Simulation summary

Y6CoZn (space group I4/mmm) by r2SCAN → distance to the convex hull 54 meV atom⁻¹, cohesive energy E_c 3.94 eV atom⁻¹, DOS at E_F 0.86 per eV per atom, Sommerfeld constant without mass enhancement 16.32 mJ/(mol K²), density ρ 4.94 g/cm^3
sodium lead technetium oxide (Na3Pb2TcO6) (space group C2/m, No. 12) by r2SCAN → distance to the convex hull 105 meV atom⁻¹, cohesive energy E_c 4.18 eV atom⁻¹, DOS at E_F 0.14 per eV per atom, Sommerfeld constant without mass enhancement 4.1 mJ/(mol K²), density ρ 6.65 g/cm^3, ΔH_f (incl. SOC) -1.457 eV atom⁻¹
lithium titanium vanadium selenide (LiTiVSe4) (space group Cm, No. 8) by r2SCAN → distance to the convex hull 8 meV atom⁻¹, cohesive energy E_c 4.22 eV atom⁻¹, DOS at E_F 0.09 per eV per atom, Sommerfeld constant without mass enhancement 1.47 mJ/(mol K²), density ρ 4.79 g/cm^3
Ti2FePt intermetallic (space group P4/mmm, No. 123) by r2SCAN → distance to the convex hull 40 meV atom⁻¹, cohesive energy E_c 5.53 eV atom⁻¹, DOS at E_F 0.56 per eV per atom, Sommerfeld constant without mass enhancement 5.28 mJ/(mol K²), density ρ 9.84 g/cm^3, ΔH_f (incl. SOC) -0.595 eV atom⁻¹